We ran r2SCAN meta-GGA on N6Si2Sr5 (space group C2/c) and found that its nearest neighbours (Si–N) is 1.73 Å and its nearest neighbours (Sr–N) is 2.48 Å. We ran r2SCAN+rVV10 on C16H15N3O4 (space group P-1) and found that its nearest neighbours (H–N) is 1.02 Å, its nearest neighbours (C–H) is 1.08 Å, its nearest neighbours (C–O) is 1.23 Å, its nearest neighbours (O–N) is 1.23 Å and its nearest neighbours (C–C) is 1.38 Å. We ran r2SCAN meta-GGA on BiInPd2 (space group Pbcm) and found that its nearest neighbours (Pd–In) is 2.73 Å and its nearest neighbours (Pd–Bi) is 2.79 Å. We ran r2SCAN meta-GGA on BaHfNiS3 (space group P21/m) and found that its nearest neighbours (Ni–S) is 2.23 Å, its nearest neighbours (Hf–S) is 2.45 Å and its nearest neighbours (Ba–S) is 3.11 Å. When ordered Na0.75Li0.25At (space group Cmmm) is calculated with r2SCAN+rVV10, the nearest neighbours (Li–At) is 3.17 Å and the nearest neighbours (Na–At) is 3.25 Å. When BaPt2Si2 (space group Fddd) is calculated with r2SCAN meta-GGA, the nearest neighbours (Pt–Si) is 2.34 Å and the nearest neighbours (Ba–Si) is 3.39 Å. We ran r2SCAN meta-GGA on BiSc4N3 (space group P63/mmc) and found that its nearest neighbours (Sc–N) is 2.17 Å and its nearest neighbours (Bi–Sc) is 3.11 Å. When ordered Ta0.25Nb0.75S2 (space group R-3m) is calculated with r2SCAN+rVV10, the nearest neighbours (Ta–S) is 2.46 Å and the nearest neighbours (Nb–S) is 2.48 Å. When Cr2ErSi2 (space group I4/mmm) is calculated with r2SCAN meta-GGA, the nearest neighbours (Si–Si) is 2.36 Å, the nearest neighbours (Cr–Si) is 2.47 Å and the nearest neighbours (Er–Si) is 3.03 Å. When GaInS3 (space group P61) is calculated with r2SCAN meta-GGA, the nearest neighbours (Ga–S) is 2.25 Å and the nearest neighbours (In–S) is 2.50 Å. When LaYAg3 (space group Cmcm) is calculated with r2SCAN meta-GGA, the nearest neighbours (Ag–Ag) is 2.74 Å, the nearest neighbours (Y–Ag) is 3.05 Å and the nearest neighbours (La–Ag) is 3.29 Å. We ran r2SCAN meta-GGA on InLa3Ru (space group P63/mmc) and found that its nearest neighbours (La–Ru) is 2.80 Å and its nearest neighbours (La–In) is 3.61 Å. When PdSmZn (space group P-62m) is calculated with r2SCAN meta-GGA, the nearest neighbours (Pd–Zn) is 2.65 Å and the nearest neighbours (Sm–Pd) is 2.96 Å. When Tl3UF8 (space group I4/mmm) is calculated with r2SCAN+U, the nearest neighbours (U–F) is 2.21 Å and the nearest neighbours (Tl–F) is 2.83 Å. We ran r2SCAN meta-GGA on Ni3Pd2Ti4 (space group C2/m) and found that its nearest neighbours (Ni–Ni) is 2.52 Å, its nearest neighbours (Ti–Ni) is 2.52 Å and its nearest neighbours (Ti–Pd) is 2.62 Å. We ran r2SCAN meta-GGA on Sr2Ag4InGa3 (space group P-4m2) and found that its nearest neighbours (Ag–Ga) is 2.60 Å, its nearest neighbours (Ag–In) is 2.78 Å and its nearest neighbours (Sr–Ag) is 3.43 Å. When RbTl2PuF6 (space group P21/c) is calculated with r2SCAN+U, the nearest neighbours (Pu–F) is 2.29 Å, the nearest neighbours (Tl–F) is 2.69 Å and the nearest neighbours (Rb–F) is 2.77 Å. We ran r2SCAN meta-GGA on SrZrPt2Zn2 (space group P-3m1) and found that its nearest neighbours (Pt–Zn) is 2.54 Å, its nearest neighbours (Zr–Pt) is 2.88 Å and its nearest neighbours (Sr–Zn) is 3.38 Å. We ran r2SCAN+U on quadruple perovskite Cu3Mn4O12Pr and found that its nearest neighbours (Mn–O) is 1.93 Å, its nearest neighbours (Cu–O) is 1.96 Å and its nearest neighbours (Pr–O) is 2.57 Å. We ran r2SCAN+rVV10 on C2H2CdClN3 (space group C2/c) and found that its nearest neighbours (C–H) is 1.07 Å, its nearest neighbours (N–N) is 1.32 Å, its nearest neighbours (Cd–N) is 2.28 Å and its nearest neighbours (Cd–Cl) is 2.65 Å. We ran r2SCAN meta-GGA on Co4In5Ni (space group P4/mmm) and found that its nearest neighbours (Co–In) is 2.69 Å and its nearest neighbours (Ni–In) is 2.70 Å. When PrNiP (space group P63/mmc) is calculated with r2SCAN meta-GGA, the nearest neighbours (Ni–P) is 2.29 Å, the nearest neighbours (Pr–Ni) is 3.07 Å and the nearest neighbours (Pr–P) is 3.07 Å. We ran r2SCAN+U on F6SrU (space group Fm-3m) and found that its nearest neighbours (U–F) is 2.19 Å and its nearest neighbours (Sr–F) is 2.42 Å. We ran r2SCAN meta-GGA on LaPd7Zn5 (space group Imm2) and found that its nearest neighbours (Pd–Zn) is 2.55 Å, its nearest neighbours (Zn–Zn) is 2.60 Å and its nearest neighbours (La–Pd) is 2.97 Å. We ran r2SCAN+rVV10 on vacancy-ordered double perovskite cesium hexabromostannate(IV) (space group Fm-3m) and found that its nearest neighbours (Sn–Br) is 2.62 Å and its nearest neighbours (Cs–Br) is 3.81 Å. We ran r2SCAN meta-GGA on C3Ca3Se (space group Cmmm) and found that its nearest neighbours (C–C) is 1.32 Å, its nearest neighbours (Ca–C) is 2.39 Å and its nearest neighbours (Ca–Se) is 2.77 Å. We ran r2SCAN+rVV10 on InSnPo (space group R-3m) and found that its nearest neighbours (Sn–Sn) is 2.79 Å, its nearest neighbours (In–Sn) is 2.80 Å and its nearest neighbours (In–Po) is 2.96 Å. We ran r2SCAN meta-GGA on La4O4Se3 (space group Amm2) and found that its nearest neighbours (La–O) is 2.35 Å and its nearest neighbours (Se–Se) is 2.49 Å. We ran r2SCAN meta-GGA on AgCSc3 (space group Imma) and found that its nearest neighbours (Sc–C) is 2.26 Å and its nearest neighbours (Sc–Ag) is 2.78 Å. When Y(CO3)2 (space group I-42d) is calculated with r2SCAN meta-GGA, the nearest neighbours (C–O) is 1.26 Å and the nearest neighbours (Y–O) is 2.31 Å. When dicopper sulfide (Cu2S) (space group Imm2) is calculated with r2SCAN meta-GGA, the nearest neighbours (Cu–S) is 2.22 Å. We ran r2SCAN meta-GGA on AmLuO6Ra2 (space group Fm-3m) and found that its nearest neighbours (Am–O) is 2.14 Å, its nearest neighbours (Lu–O) is 2.20 Å and its nearest neighbours (Ra–O) is 3.07 Å.